Computed values

Crystal & Symmetry & Functional & Result \\
\hline
rock-salt LaN & Fm-3m & HSEsol & volume of the conventional unit cell (8 atoms) 145.0 Å³ \\
Nb4Mo & P-1 & PBEsol & volume of the conventional unit cell (5 atoms) 85.05 Å³ \\
Zr2CoAs & Amm2 & r2SCAN & volume of the conventional unit cell (Z = 2) 142.5 Å³ \\
TiZr2VSi4 & No. 25 & PBE & volume of the conventional unit cell 127.6 Å³; number of formula units Z 1 \\
calcium dioxide & No. 63 & PBEsol & volume of the conventional unit cell (12 atoms) 166.8 Å³ \\
TiNbO4 & No. 115 & SevenNet-0 (machine-learned potential) & volume of the conventional unit cell 62.60 Å³; number of formula units Z 1 \\
SrZn2Ge2 & No. 129 & r2SCAN & volume of the conventional unit cell 202.0 Å³; number of atoms in the cell 10 \\
In3Te2 & No. 12 & MACE-MPA-0 (machine-learned potential) & volume of the conventional unit cell (10 atoms) 319.9 Å³ \\
Fr2LiCoF6 & No. 12 & r²SCAN+U & volume of the conventional unit cell 691.2 Å³; number of formula units Z 4; volume per atom 17.28 Å³ \\
Au3Cu2 & No. 164 & r²SCAN-L & volume of the conventional unit cell (Z = 1) 84.57 Å³ \\
LaPtGaN & No. 129 & PBEsol & volume of the conventional unit cell (Z = 2) 137.9 Å³; volume per atom 17.24 Å³ \\
KH2PO4 & Fdd2 & r2SCAN & volume of the conventional unit cell (64 atoms) 772.5 Å³; volume per atom 12.07 Å³ \\
Ba4Bi3 & No. 220 & r²SCAN+rVV10 & volume of the conventional unit cell 1191 Å³; number of atoms in the cell 28; volume per atom 42.55 Å³ \\
InHgAsS3 & No. 9 & PET-MAD-S 1.6 (machine-learned potential) & volume of the conventional unit cell 608.8 Å³; number of formula units Z 4 \\
Ca2Cu2AsSb & No. 59 & PET-OMAD-S (machine-learned potential) & volume of the conventional unit cell 251.0 Å³; number of formula units Z 2 \\
SiSn & No. 186 & CHGNet 0.3.0 (machine-learned potential) & volume of the conventional unit cell 333.3 Å³; number of formula units Z 6 \\